Computed values

Compound & Space group & Functional & Energy of formation [eV/atom] \\
\hline
CsCuBr$_3$ & C222$_1$, orthorhombic & r²SCAN+rVV10 & -1.1 \\
RbAuPSeS$_2$ & C2/m, monoclinic & r²SCAN+rVV10 & -0.7 \\